Computed values

Crystal & Symmetry & Case & Method & Result \\
\hline
RbSmO2 & R-3m & at 600 K & r²SCAN & phonon thermal conductivity along the a axis 3.5 W/(m·K); κ_ph ∥ b 3.5 W/(m·K); c-axis lattice thermal conductivity 1.6 W/(m·K) \\
Ba2Ag(BO3)2 & No. 12 & at T = 600 K & r²SCAN & phonon thermal conductivity along the a axis 0.96 W/(m·K); κ_ph ∥ b 2.1 W/(m·K); c-axis lattice thermal conductivity 1.5 W/(m·K) \\
In2Se5 & No. 87 & at T = 300 K & r2SCAN+rVV10 & lattice thermal conductivity (k_L) 2.5 W/(m·K); isotopically pure lattice thermal conductivity 2.5 W/(m·K); lattice thermal conductivity at a grain size of 100 nm 1.6 W/(m·K); lattice thermal diffusivity 1.7 mm²/s; ρc_v 1.48 MJ/(m³ K); C_v-weighted anharmonic phonon linewidth as % of frequency 2.8 \\
HfRuTe & F-43m & at 600 K & r²SCAN & lattice thermal conductivity (k_L) 8.4 W/(m·K); isotopically pure lattice thermal conductivity 8.6 W/(m·K); lattice thermal conductivity at a grain size of 100 nm 6.1 W/(m·K); lattice thermal diffusivity 4.2 mm²/s; ρc_v 2.00 MJ/(m³ K); C_v-weighted anharmonic phonon linewidth as % of frequency 1.0 \\